Formula  Symmetry  Functional  Result
NbSiTi2  P4/mmm  r²SCAN  interband ε2 (0.5 eV) 46; interband ε2 (0.75 eV) 50; interband ε2 (1 eV) 39; interband ε2 (1.25 eV) 30; interband ε2 (1.5 eV) 33; interband ε2 (2 eV) 26
GeRh5Ta2  Pbam  r²SCAN  interband ε2 (3 eV) 29; interband ε2 (5 eV) 12
Ge2Mg2Ni  C2/m  r²SCAN  interband ε2 (0.5 eV) 42; interband ε2 (0.75 eV) 25; interband ε2 (1 eV) 17; interband ε2 (1.25 eV) 16; interband ε2 (1.5 eV) 13; interband ε2 (2 eV) 19
molybdenum tetraphosphide (MoP4)  C2/c  r²SCAN  interband ε2 (3 eV) 12; interband ε2 (5 eV) 17
Ga2In2Mg5  Cmce  r²SCAN  interband ε2 (3 eV) 8.0; interband ε2 (5 eV) 2.1
Ca2SnZn5  Cmcm  r²SCAN  interband ε2 (0.5 eV) 74; interband ε2 (0.75 eV) 57; interband ε2 (1 eV) 44; interband ε2 (1.25 eV) 27; interband ε2 (1.5 eV) 19; interband ε2 (2 eV) 16
Ba2Cu3Ge4Pd  P-4m2  r²SCAN  interband ε2 (0.5 eV) 57; interband ε2 (0.75 eV) 36; interband ε2 (1 eV) 29; interband ε2 (1.25 eV) 26; interband ε2 (1.5 eV) 16; interband ε2 (2 eV) 11
AuFe2Pt  P4/mmm  r²SCAN  interband ε2 (0.5 eV) 33; interband ε2 (0.75 eV) 32; interband ε2 (1 eV) 26; interband ε2 (1.25 eV) 24; interband ε2 (1.5 eV) 25; interband ε2 (2 eV) 21
Au3Cu2Pd8  P2/m  r²SCAN  interband ε2 (3 eV) 11; interband ε2 (5 eV) 5.2
B6C  R-3m  r²SCAN  interband ε2 (0.5 eV) 3.0; interband ε2 (0.75 eV) 2.0; interband ε2 (1 eV) 2.0; interband ε2 (1.25 eV) 2.7; interband ε2 (1.5 eV) 5.2; interband ε2 (2 eV) 5.3
LaMg11Ni  C2/m  r²SCAN  interband ε2 (0.5 eV) 115; interband ε2 (0.75 eV) 60; interband ε2 (1 eV) 43; interband ε2 (1.25 eV) 39; interband ε2 (1.5 eV) 35; interband ε2 (2 eV) 19
Ag2GaMg3  P4/mmm  r²SCAN  interband ε2 (3 eV) 5.9; interband ε2 (5 eV) 1.9